compound, symmetry, method, reflectance at a wavelength of 450 nm [%], reflectance at a wavelength of 550 nm [%], reflectance at a wavelength of 633 nm [%], reflectance at a wavelength of 650 nm [%]
Ga₂Mg₆Ca, P4/mmm, r2SCAN, 75, 74, 75, 75
ReNbCe₂N₆, P2₁/c, r2SCAN, 44, 43, 42, 42
Co₃LuB₂, P6/mmm, r2SCAN, 45, 49, 57, 58
Pt₃Rh₃Ru₂, Immm, r2SCAN, 75, 78, 79, 80
YNi2In2, P4/nmm, r2SCAN, 44, 49, 60, 61
La2PtAl6Ge4, R-3m, r2SCAN, 45, 46, 52, 52
RhNiMg₄La₂, Amm2, r2SCAN, 57, 59, 58, 57
ScYCTe, P6₃mc, r2SCAN, 29, 41, 37, 37
Ta₂YbB₆, P6/mmm, r2SCAN, 51, 50, 53, 54
In₂IrNd, Cmcm, r2SCAN, 54, 52, 53, 53
SnGa₂Pd, P2₁/m, r2SCAN, 72, 73, 73, 73
La₂GeS, R3̄m, r²SCAN+rVV10, 33, 29, 33, 33